Hf₃Ni₄Si₂ (space group P6̄2m); r2SCAN meta-GGA (remark: metallic, and in good metals electrons carry most of the heat); Pugh ratio (K/G) 2.47; longitudinal sound velocity 5.11 km s⁻¹; transverse sound velocity 2.62 km s⁻¹; mean sound velocity v_m 2.94 km s⁻¹; characteristic Debye temperature Θ 360 K; minimum lattice thermal conductivity κ_min 0.98 W/m·K
K₂Pd₃S₄ (space group Fddd); r2SCAN meta-GGA; Pugh ratio (K/G) 2.70; longitudinal sound velocity 3.19 km s⁻¹; transverse sound velocity 1.59 km s⁻¹; mean sound velocity v_m 1.78 km s⁻¹; characteristic Debye temperature Θ 185 K; minimum lattice thermal conductivity κ_min 0.43 W/m·K
FeCoCuGe₂ (space group Pmma); r2SCAN meta-GGA (remark: metallic, and in good metals electrons carry most of the heat); Pugh ratio (K/G) 1.79; longitudinal sound velocity 5.30 km s⁻¹; transverse sound velocity 3.00 km s⁻¹; mean sound velocity v_m 3.33 km s⁻¹; characteristic Debye temperature Θ 420 K; minimum lattice thermal conductivity κ_min 1.1 W/m·K
Pd₄Zn₃In₂ (space group C2/m); r2SCAN meta-GGA (remark: metallic, and in good metals electrons carry most of the heat); Pugh ratio (K/G) 4.21; longitudinal sound velocity 4.19 km s⁻¹; transverse sound velocity 1.78 km s⁻¹; mean sound velocity v_m 2.01 km s⁻¹; characteristic Debye temperature Θ 240 K; minimum lattice thermal conductivity κ_min 0.69 W/m·K
C₃₆H₁₆N₄O₂ (space group P1̄); r2SCAN+rVV10; Pugh ratio (K/G) 2.76; longitudinal sound velocity 3.66 km s⁻¹; transverse sound velocity 1.81 km s⁻¹; mean sound velocity v_m 2.03 km s⁻¹; characteristic Debye temperature Θ 287 K; minimum lattice thermal conductivity κ_min 0.92 W/m·K
Y₂Ni₂In (space group P4/mbm); r2SCAN meta-GGA (remark: metallic, and in good metals electrons carry most of the heat); Pugh ratio (K/G) 2.27; longitudinal sound velocity 4.50 km s⁻¹; transverse sound velocity 2.37 km s⁻¹; mean sound velocity v_m 2.65 km s⁻¹; characteristic Debye temperature Θ 291 K; minimum lattice thermal conductivity κ_min 0.70 W/m·K
La3Ni2Zn2Si4 (space group Immm); r2SCAN meta-GGA (remark: metallic, and in good metals electrons carry most of the heat); Pugh ratio (K/G) 1.61; longitudinal sound velocity 5.39 km s⁻¹; transverse sound velocity 3.14 km s⁻¹; mean sound velocity v_m 3.48 km s⁻¹; characteristic Debye temperature Θ 385 K; minimum lattice thermal conductivity κ_min 0.90 W/m·K
HfCuSi (space group I4/mmm); r2SCAN meta-GGA (remark: metallic, and in good metals electrons carry most of the heat); Pugh ratio (K/G) 1.56; longitudinal sound velocity 5.48 km s⁻¹; transverse sound velocity 3.22 km s⁻¹; mean sound velocity v_m 3.57 km s⁻¹; characteristic Debye temperature Θ 430 K; minimum lattice thermal conductivity κ_min 1.1 W/m·K
Tm₄RhIn (space group F4̄3m); r2SCAN meta-GGA (remark: metallic, and in good metals electrons carry most of the heat); Pugh ratio (K/G) 1.95; longitudinal sound velocity 3.47 km s⁻¹; transverse sound velocity 1.92 km s⁻¹; mean sound velocity v_m 2.14 km s⁻¹; characteristic Debye temperature Θ 218 K; minimum lattice thermal conductivity κ_min 0.48 W/m·K
C₄H₁₄Cl₂NO₈Sm (space group P2₁); r2SCAN+rVV10; Pugh ratio (K/G) 2.39; longitudinal sound velocity 4.04 km s⁻¹; transverse sound velocity 2.09 km s⁻¹; mean sound velocity v_m 2.34 km s⁻¹; characteristic Debye temperature Θ 323 K; minimum lattice thermal conductivity κ_min 0.98 W/m·K
HoCoC (space group P4₂/mmc); r2SCAN meta-GGA (remark: metallic, and in good metals electrons carry most of the heat); Pugh ratio (K/G) 2.04; longitudinal sound velocity 5.16 km s⁻¹; transverse sound velocity 2.81 km s⁻¹; mean sound velocity v_m 3.13 km s⁻¹; characteristic Debye temperature Θ 379 K; minimum lattice thermal conductivity κ_min 0.99 W/m·K
ordered Hf₀.₅Ti₀.₅PdCuIn (space group P4̄m2); r2SCAN meta-GGA (remark: metallic, and in good metals electrons carry most of the heat); Pugh ratio (K/G) 3.60; longitudinal sound velocity 4.45 km s⁻¹; transverse sound velocity 2.01 km s⁻¹; mean sound velocity v_m 2.26 km s⁻¹; characteristic Debye temperature Θ 266 K; minimum lattice thermal conductivity κ_min 0.73 W/m·K
MgCuAu₁₄ (space group P4/mmm); r2SCAN meta-GGA (remark: metallic, and in good metals electrons carry most of the heat); Pugh ratio (K/G) 7.27; longitudinal sound velocity 3.18 km s⁻¹; transverse sound velocity 1.08 km s⁻¹; mean sound velocity v_m 1.23 km s⁻¹; characteristic Debye temperature Θ 142 K; minimum lattice thermal conductivity κ_min 0.45 W/m·K
Hf₂PdPt (space group Amm2); r2SCAN meta-GGA (remark: metallic, and in good metals electrons carry most of the heat); Pugh ratio (K/G) 3.49; longitudinal sound velocity 4.06 km s⁻¹; transverse sound velocity 1.85 km s⁻¹; mean sound velocity v_m 2.08 km s⁻¹; characteristic Debye temperature Θ 234 K; minimum lattice thermal conductivity κ_min 0.62 W/m·K
Ag₆TaVSe₈ (space group P4̄m2); r2SCAN+rVV10; Pugh ratio (K/G) 2.79; longitudinal sound velocity 2.54 km s⁻¹; transverse sound velocity 1.25 km s⁻¹; mean sound velocity v_m 1.40 km s⁻¹; characteristic Debye temperature Θ 136 K; minimum lattice thermal conductivity κ_min 0.30 W/m·K
BaAsF₅ (space group Pbcm); r2SCAN meta-GGA; Pugh ratio (K/G) 1.54; longitudinal sound velocity 3.38 km s⁻¹; transverse sound velocity 1.99 km s⁻¹; mean sound velocity v_m 2.21 km s⁻¹; characteristic Debye temperature Θ 256 K; minimum lattice thermal conductivity κ_min 0.62 W/m·K